compound & space group & case & theory & result \\
\hline
WC-type vanadium nitride & - & - & DFT-PBEsol & c-axis resistivity scaling figure of merit (ρ$_{0λ}$) 55.94 10⁻¹⁶ Ω m² \\
tetragonal NbTi$_{2}$CN$_{2}$ & No. 139 & on the lattice of Ti2HfCN2 & DFT-PBEsol & c-axis resistivity scaling figure of merit (ρ$_{0λ}$) 16.15 10⁻¹⁶ Ω m² \\
tetragonal PdCu$_{2}$H$_{2}$ & No. 139 & - & DFT-PBEsol & c-axis resistivity scaling figure of merit (ρ$_{0λ}$) 17.55 10⁻¹⁶ Ω m² \\
trigonal RhAl & No. 156 & - & DFT-PBEsol & c-axis resistivity scaling figure of merit (ρ$_{0λ}$) 20.59 10⁻¹⁶ Ω m² \\
kotulskite (PdTe) & P63/mmc & - & DFT-r2SCAN & c-axis resistivity scaling figure of merit (ρ$_{0λ}$) 7.279 10⁻¹⁶ Ω m² \\
tetragonal V$_{2}$ZrC$_{3}$ & No. 139 & on the lattice of ZrTa2C3 & DFT-r2SCAN & c-axis resistivity scaling figure of merit (ρ$_{0λ}$) 11.32 10⁻¹⁶ Ω m² \\
tetragonal WTaSi$_{4}$ & No. 123 & - & DFT-r2SCAN & c-axis resistivity scaling figure of merit (ρ$_{0λ}$) 63.61 10⁻¹⁶ Ω m² \\
NaCl-type scandium arsenide & - & +2% biaxial strain in the (001) plane, other dimensions held & DFT-r2SCAN & c-axis resistivity scaling figure of merit (ρ$_{0λ}$) 56.95 10⁻¹⁶ Ω m²; elastic strain energy 11.49 meV per atom; mean biaxial stress (tension positive) 4.232 GPa \\
rock-salt TiC & Fm-3m & +2.4% biaxial strain in the (001) plane, other dimensions held & DFT-r2SCAN & c-axis resistivity scaling figure of merit (ρ$_{0λ}$) 23.93 10⁻¹⁶ Ω m²; elastic strain energy 22.10 meV per atom; mean biaxial stress (tension positive) 13.66 GPa \\
hexagonal close-packed magnesium & - & - & AM05 & c-axis resistivity scaling figure of merit (ρ$_{0λ}$) 8.810 10⁻¹⁶ Ω m² \\
trigonal Ga$_{3}$Ni$_{2}$ & No. 164 & -1% biaxial strain in the (0001) plane & DFT-r2SCAN & c-axis resistivity scaling figure of merit (ρ$_{0λ}$) 18.80 10⁻¹⁶ Ω m²; mean biaxial stress (tension positive) -3.215 GPa \\
NbSiAs & P4/nmm & - & DFT-PBEsol & c-axis resistivity scaling figure of merit (ρ$_{0λ}$) 61.96 10⁻¹⁶ Ω m² \\
hexagonal WTa$_{2}$N$_{3}$ & No. 189 & - & r²SCAN+SOC & c-axis resistivity scaling figure of merit (ρ$_{0λ}$) 8.659 10⁻¹⁶ Ω m² \\
trigonal Al$_{2}$LaGe$_{2}$ & No. 164 & -2% uniaxial strain along [0001] & DFT-r2SCAN & c-axis resistivity scaling figure of merit (ρ$_{0λ}$) 83.35 10⁻¹⁶ Ω m²; elastic strain energy 2.534 meV per atom; uniaxial stress σ (positive in tension) -1.981 GPa \\
tetragonal HfTa$_{2}$C$_{3}$ & No. 139 & on the lattice of Ta2NbC3 & DFT-r2SCAN & c-axis resistivity scaling figure of merit (ρ$_{0λ}$) 8.568 10⁻¹⁶ Ω m² \\
CdCuSi & P63/mmc & - & DFT-PBEsol & c-axis resistivity scaling figure of merit (ρ$_{0λ}$) 6.268 10⁻¹⁶ Ω m² \\
tetragonal NiPdSi$_{4}$ & No. 123 & on the lattice of CoNiSi4 & DFT-r2SCAN & c-axis resistivity scaling figure of merit (ρ$_{0λ}$) 15.31 10⁻¹⁶ Ω m² \\
MgCNi3 & Pm-3m & -3.6% biaxial strain in the (001) plane, other dimensions held & DFT-PBEsol & c-axis resistivity scaling figure of merit (ρ$_{0λ}$) 10.01 10⁻¹⁶ Ω m²; elastic strain energy 45.06 meV per atom; mean biaxial stress (tension positive) -20.69 GPa \\
α-zirconium & No. 194 & - & DFT-PBEsol & c-axis resistivity scaling figure of merit (ρ$_{0λ}$) 9.374 10⁻¹⁶ Ω m² \\
AlB2-type HfB2 & P6/mmm & at 7.5 GPa & DFT-r2SCAN & c-axis resistivity scaling figure of merit (ρ$_{0λ}$) 22.95 10⁻¹⁶ Ω m² \\
hcp La & P63/mmc & at 2 GPa & DFT-PBEsol & c-axis resistivity scaling figure of merit (ρ$_{0λ}$) 6.709 10⁻¹⁶ Ω m² \\
AlB2-type zirconium diboride & - & - & DFT-r2SCAN & c-axis resistivity scaling figure of merit (ρ$_{0λ}$) 24.48 10⁻¹⁶ Ω m² \\
Pt2Ga3 & P-3m1 & on the lattice of Pt2Cu3 & DFT-PBEsol & c-axis resistivity scaling figure of merit (ρ$_{0λ}$) 21.61 10⁻¹⁶ Ω m² \\
tetragonal IrZr$_{2}$ & No. 140 & - & DFT-PBEsol & c-axis resistivity scaling figure of merit (ρ$_{0λ}$) 11.04 10⁻¹⁶ Ω m² \\
α-titanium & - & - & DFT-PBEsol & c-axis resistivity scaling figure of merit (ρ$_{0λ}$) 9.787 10⁻¹⁶ Ω m² \\
tetragonal WZrN & No. 129 & - & DFT-r2SCAN & c-axis resistivity scaling figure of merit (ρ$_{0λ}$) 16.00 10⁻¹⁶ Ω m² \\
tetragonal Hf$_{3}$CN$_{2}$ & No. 139 & - & DFT-PBEsol & c-axis resistivity scaling figure of merit (ρ$_{0λ}$) 15.96 10⁻¹⁶ Ω m² \\
rhombohedral WVTaC$_{2}$ & No. 160 & on the lattice of HfVWC2 & DFT-r2SCAN & c-axis resistivity scaling figure of merit (ρ$_{0λ}$) 6.812 10⁻¹⁶ Ω m² \\
trigonal Sn$_{2}$InPd$_{2}$Au & No. 164 & - & DFT-r2SCAN & c-axis resistivity scaling figure of merit (ρ$_{0λ}$) 10.76 10⁻¹⁶ Ω m² \\
hexagonal PtCu & No. 187 & - & BLYP & c-axis resistivity scaling figure of merit (ρ$_{0λ}$) 15.20 10⁻¹⁶ Ω m² \\
hexagonal AuLuGe & No. 186 & +4.5% biaxial strain in the (0001) plane & DFT-PBEsol & c-axis resistivity scaling figure of merit (ρ$_{0λ}$) 98.53 10⁻¹⁶ Ω m²; elastic strain energy 54.91 meV per atom; mean biaxial stress (tension positive) 9.297 GPa \\
tetragonal Ni$_{2}$CaP$_{2}$ & No. 139 & on the lattice of YNi2P2 & DFT-r2SCAN & c-axis resistivity scaling figure of merit (ρ$_{0λ}$) 9.970 10⁻¹⁶ Ω m² \\